Calculated properties

Compound  Theory  Result
I41/amd Mo2N(001) on Fm-3m MgO(100), fit 2  r2SCAN+rVV10  smallest cross-interface atomic separation 2.48 Å; interfacial dipole 1.30 eV
rhombohedral Ti₂O₃ (0001) covered by fcc Al (111), lattice match 3  r2SCAN+rVV10  smallest cross-interface atomic separation 2.86 Å
tetragonal Sr₂TiO₄ (110) covered by tetragonal Ta₃B₂ (100)  r2SCAN+rVV10  smallest cross-interface atomic separation 1.94 Å; interfacial dipole 1.28 eV
cubic Rb₂Te (111) covered by hexagonal WN (0001)  r2SCAN+rVV10  smallest cross-interface atomic separation 2.73 Å; interfacial dipole 3.68 eV
chalcopyrite AgInTe₂ (001) covered by tetragonal CdZnTe₂ (001) [zincblende (100)], lattice match 4  r2SCAN+rVV10  min. cross-interface atomic distance 2.78 Å
orthorhombic Zr₃N₄ (100) covered by hexagonal Tb (0001)  r2SCAN+rVV10  smallest cross-interface atomic separation 2.17 Å; interfacial dipole -0.25 eV
tetragonal ZnSnP₂ (101) covered by hexagonal Hf (0001)  r2SCAN+rVV10  smallest cross-interface atomic separation 2.48 Å; interfacial dipole 0.08 eV
tetragonal AgLaOS (001) covered by tetragonal TiGa₃ (001)  r2SCAN+rVV10  smallest cross-interface atomic separation 2.57 Å; interfacial dipole -0.572 eV
trigonal MgAl₂C₂ (0001) covered by trigonal GeO₂ (101̄0)  r2SCAN+rVV10  smallest cross-interface atomic separation 1.77 Å
trigonal BaZnO₂ (101̄0) covered by body-centered tetragonal In (101)  r2SCAN+rVV10  smallest cross-interface atomic separation 2.23 Å; interfacial dipole 0.48 eV
P-6m2 MoP(10-10) on F-43m AlAs(110)  r2SCAN+rVV10  smallest cross-interface atomic separation 2.34 Å; interfacial dipole 0.900 eV
cubic GaP (100) covered by tetragonal Mo₂B (001)  r2SCAN+rVV10  smallest cross-interface atomic separation 2.42 Å; interfacial dipole -1.04 eV